Within r²SCAN, CaIrAs (space group Cmcm) is found to have a ⟨V$_{Bader}$⟩(Ca) of 13.0 Å^3, a ⟨V$_{Bader}$⟩(Ir) of 22.2 Å^3 and a ⟨V$_{Bader}$⟩(As) of 21.7 Å^3. Within r²SCAN, Rh3PdGa2 (space group Pmc21) is found to have a ⟨V$_{Bader}$⟩(Rh) of 15.6 Å^3, a ⟨V$_{Bader}$⟩(Pd) of 15.2 Å^3 and a ⟨V$_{Bader}$⟩(Ga) of 10.8 Å^3. Mg$_3$Mn$_3$O$_4$(BO$_3$)$_2$ (space group P1) was studied in r²SCAN+U, where its ⟨V$_{Bader}$⟩(Mg) equals 4.6 Å^3, its ⟨V$_{Bader}$⟩(Mn) equals 8.6 Å^3, its ⟨V$_{Bader}$⟩(B) equals 1.5 Å^3 and its ⟨V$_{Bader}$⟩(O) equals 13.3 Å^3. Ca$_2$SnSe$_4$ (space group Pbam) was studied in r²SCAN+rVV10, where its ⟨V$_{Bader}$⟩(Ca) equals 14.1 Å^3, its ⟨V$_{Bader}$⟩(Sn) equals 17.2 Å^3 and its ⟨V$_{Bader}$⟩(Se) equals 33.9 Å^3. Within r²SCAN+rVV10, Mg2HgZnSe4 (space group I-42m) is found to have a ⟨V$_{Bader}$⟩(Mg) of 6.8 Å^3, a ⟨V$_{Bader}$⟩(Hg) of 26.8 Å^3, a ⟨V$_{Bader}$⟩(Zn) of 14.7 Å^3 and a ⟨V$_{Bader}$⟩(Se) of 37.7 Å^3. Y$_2$MgAg$_2$ (space group P4/mbm) was studied in r²SCAN, where its ⟨V$_{Bader}$⟩(Y) equals 17.9 Å^3, its ⟨V$_{Bader}$⟩(Mg) equals 14.6 Å^3 and its ⟨V$_{Bader}$⟩(Ag) equals 35.6 Å^3. Within r²SCAN+rVV10, C$_{12}$H$_{14}$Cl$_2$N$_2$O$_8$ (space group P$\bar{1}$) is found to have a ⟨V$_{Bader}$⟩(C) of 9.9 Å^3, a ⟨V$_{Bader}$⟩(H) of 5.4 Å^3, a ⟨V$_{Bader}$⟩(O) of 16.8 Å^3, a ⟨V$_{Bader}$⟩(N) of 10.6 Å^3 and a ⟨V$_{Bader}$⟩(Cl) of 5.5 Å^3. Within r²SCAN, Y$_2$NiIr$_4$Ge$_3$ (space group P$\bar{4}$m2) is found to have a ⟨V$_{Bader}$⟩(Y) of 14.8 Å^3, a ⟨V$_{Bader}$⟩(Ni) of 12.6 Å^3, a ⟨V$_{Bader}$⟩(Ir) of 22.0 Å^3 and a ⟨V$_{Bader}$⟩(Ge) of 14.2 Å^3. CaC$_6$ (space group P6$_3$/mmc) was studied in r²SCAN, where its ⟨V$_{Bader}$⟩(Ca) equals 15.4 Å^3 and its ⟨V$_{Bader}$⟩(C) equals 9.5 Å^3. Within r²SCAN, Y$_2$NbFeSi$_2$ (space group P$\bar{4}$m2) is found to have a ⟨V$_{Bader}$⟩(Y) of 17.3 Å^3, a ⟨V$_{Bader}$⟩(Nb) of 16.3 Å^3, a ⟨V$_{Bader}$⟩(Fe) of 15.0 Å^3 and a ⟨V$_{Bader}$⟩(Si) of 26.1 Å^3. TiFePt$_6$ (space group P4/mmm) was studied in r²SCAN, where its ⟨V$_{Bader}$⟩(Ti) equals 8.7 Å^3, its ⟨V$_{Bader}$⟩(Fe) equals 9.7 Å^3 and its ⟨V$_{Bader}$⟩(Pt) equals 16.7 Å^3. Y2MgSnO6 (space group R3) was studied in r²SCAN, where its ⟨V$_{Bader}$⟩(Y) equals 12.8 Å^3, its ⟨V$_{Bader}$⟩(Mg) equals 4.7 Å^3, its ⟨V$_{Bader}$⟩(Sn) equals 9.9 Å^3 and its ⟨V$_{Bader}$⟩(O) equals 14.2 Å^3.